Computed values

VSO4 in Cmcm
functional: r2SCAN+U
conventional cell volume: 277.7 Å³
number of atoms in the cell: 24
volume per atom: 11.57 Å³

W2TaN3 in Pm
functional: DFT (PBEsol)
conventional cell volume: 61.47 Å³
number of atoms in the cell: 6

GaAuCu2Se4 in I-42m
functional: r2SCAN meta-GGA
conventional cell volume (Z = 2): 355.4 Å³
volume per atom: 22.21 Å³

melilite-type MgBa2Ge2O7
functional: PET-MAD-S 1.6 (machine-learned potential)
conventional cell volume: 390.8 Å³
number of atoms in the cell: 24
volume per atom: 16.29 Å³

CdTe2 in Pa-3
functional: r2SCAN+rVV10
conventional cell volume: 370.1 Å³
number of formula units Z: 4

AgKSe in P4/nmm
functional: PET-MAD-S 1.6 (machine-learned potential)
conventional cell volume (Z = 2): 157.1 Å³

Sn8CuAu in C222
functional: DFT (PBE)
conventional cell volume: 509.8 Å³
number of atoms in the cell: 20

Ne (neon) in Fm-3m
functional: rVV10
remark: doubtful: two programs disagree under rVV10
conventional cell volume (4 atoms): 72.43 Å³
volume per atom: 18.11 Å³